TiRhCuZn [I-4m2] by r2SCAN → position of the reflectivity dip 400 nm, minimum reflectance of the dip 50 %
CaCuGe [P-6m2] by r2SCAN → position of the reflectivity dip 560 nm, minimum reflectance of the dip 39 %
ScGa₂ [#141] by r2SCAN → position of the reflectivity dip 720 nm, minimum reflectance of the dip 57 %
VMo₃Ga₂C₂ [#156] by r2SCAN → position of the reflectivity dip 600 nm, minimum reflectance of the dip 44 %
TiRhIrCu [#216] by r2SCAN → position of the reflectivity dip 540 nm, minimum reflectance of the dip 50 %
La₄Pt₅Au₂ [#10] by r2SCAN → position of the reflectivity dip 570 nm, minimum reflectance of the dip 38 %
ZrTi4Rh5 [P4/mmm] by r2SCAN → position of the reflectivity dip 510 nm, minimum reflectance of the dip 42 %
Ir2NbSi [Cmcm] by r2SCAN → position of the reflectivity dip 430 nm, minimum reflectance of the dip 53 %
HfZn5 [P-62m] by r2SCAN → position of the reflectivity dip 410 nm, minimum reflectance of the dip 47 %
Sc₅HfRu₆ [#71] by r2SCAN → position of the reflectivity dip 680 nm, minimum reflectance of the dip 29 %
Y₄NiAg [#216] by r2SCAN → position of the reflectivity dip 670 nm, minimum reflectance of the dip 52 %
YCu₂ [#74] by r2SCAN → position of the reflectivity dip 470 nm, minimum reflectance of the dip 45 %
Y2Al3Ge [Pmm2] by r2SCAN → position of the reflectivity dip 440 nm, minimum reflectance of the dip 48 %
VIrGe [#187] by r2SCAN → position of the reflectivity dip 550 nm, minimum reflectance of the dip 49 %
Mg₉In₂Al [#123] by r2SCAN → position of the reflectivity dip 570 nm, minimum reflectance of the dip 82 %
La₂CuAu₃ [#69] by r2SCAN → position of the reflectivity dip 520 nm, minimum reflectance of the dip 43 %